Calculated properties

## monoclinic RhIr3Ge4 in Pm, monoclinic
r2SCAN results
shortest Ir–Ge distance: 2.48 Å
shortest Rh–Ge distance: 2.48 Å

## orthorhombic NbCuAl in Amm2, orthorhombic
r2SCAN results
Cu–Cu nearest-neighbor distance: 2.39 Å
shortest Cu–Al distance: 2.43 Å
shortest Nb–Cu distance: 2.86 Å
shortest Nb–Al distance: 2.87 Å

## orthorhombic Zn2VN3 in Cmc2_1, orthorhombic
r2SCAN results
shortest V–N distance: 1.77 Å
shortest Zn–N distance: 2.01 Å

## orthorhombic V12AlSn3 in Pmmm, orthorhombic
r2SCAN results
V–V nearest-neighbor distance: 2.39 Å
shortest V–Al distance: 2.71 Å
shortest V–Sn distance: 2.78 Å

## monoclinic KLiAgF6 in C2, monoclinic
r2SCAN results
shortest Ag–F distance: 1.92 Å
shortest Li–F distance: 1.93 Å
shortest K–F distance: 2.61 Å

## tetragonal Sc2Rh5SnSi2 in P4/mbm, tetragonal
r2SCAN results
shortest Rh–Si distance: 2.38 Å
shortest Sc–Si distance: 2.70 Å
shortest Rh–Sn distance: 2.76 Å

## C3Se2Cl4 in P21/m
r2SCAN+rVV10 results
C–C nearest-neighbor distance: 1.39 Å
shortest C–Cl distance: 1.68 Å
shortest C–Se distance: 1.86 Å
shortest Se–Cl distance: 3.07 Å

## monoclinic CsMn2InBr6 in C2/c, monoclinic
r2SCAN+U+rVV10 results
shortest Mn–Br distance: 2.46 Å
shortest In–Br distance: 3.17 Å
shortest Cs–Br distance: 3.62 Å

## monoclinic C17H13NO4 in P2_1, monoclinic
r2SCAN+rVV10 results
shortest H–O distance: 1.06 Å
shortest H–N distance: 1.07 Å
shortest C–H distance: 1.08 Å
shortest C–O distance: 1.23 Å
shortest C–N distance: 1.31 Å
C–C nearest-neighbor distance: 1.34 Å

## tetragonal SmOs2Si2 in I4/mmm, tetragonal
r2SCAN results
shortest Os–Si distance: 2.39 Å
shortest Sm–Os distance: 3.21 Å

## monoclinic BaRhNpS3 in P2_1/m, monoclinic
r2SCAN results
shortest Rh–S distance: 2.34 Å
shortest Np–S distance: 2.75 Å
shortest Ba–S distance: 3.21 Å

## K2TiPo3 in C2/c
r2SCAN+rVV10 results
shortest Ti–Po distance: 2.64 Å
shortest K–Po distance: 3.55 Å

## orthorhombic Ac2NBr3 in Ibam, orthorhombic
r2SCAN+rVV10 results
shortest Ac–N distance: 2.46 Å
shortest Ac–Br distance: 3.14 Å

## orthorhombic V6Mn5Ru in Immm, orthorhombic
r2SCAN results
shortest V–Mn distance: 2.58 Å
shortest V–Ru distance: 2.59 Å

## monoclinic Li4InTcO6 in C2, monoclinic
r2SCAN results
shortest Tc–O distance: 1.95 Å
shortest Li–O distance: 2.05 Å
shortest In–O distance: 2.15 Å

## tetragonal V15MoFe4 in P4/mmm, tetragonal
r2SCAN results
V–V nearest-neighbor distance: 2.54 Å
shortest V–Fe distance: 2.55 Å
shortest V–Mo distance: 2.59 Å

## Zr2Ni12P7 in P-6
r2SCAN results
shortest Ni–P distance: 2.14 Å
shortest Zr–P distance: 2.77 Å

## Sc2MgZn3 in P-3m1
r2SCAN results
shortest Sc–Zn distance: 2.79 Å
shortest Mg–Zn distance: 2.87 Å

## V2IrPt5 in Amm2
r2SCAN results
Pt–Pt nearest-neighbor distance: 2.68 Å
shortest V–Pt distance: 2.70 Å
shortest V–Ir distance: 2.71 Å

## Ti2AgAu in P4mm
r2SCAN results
shortest Ti–Au distance: 2.73 Å
shortest Ti–Ag distance: 2.77 Å

## K3In3OsO8 in R-3m
r2SCAN results
shortest Os–O distance: 2.04 Å
shortest In–O distance: 2.20 Å
shortest K–O distance: 2.70 Å

## tetragonal TiCoNi2 in I4/mmm, tetragonal
r2SCAN results
Ni–Ni nearest-neighbor distance: 2.51 Å
shortest Ti–Co distance: 2.51 Å

## bcc elemental iron
r2SCAN results
Fe–Fe nearest-neighbor distance: 2.48 Å

## orthorhombic La3Cu2Sn2 in Immm, orthorhombic
r2SCAN results
Cu–Cu nearest-neighbor distance: 2.40 Å
shortest Cu–Sn distance: 2.68 Å
shortest La–Cu distance: 3.18 Å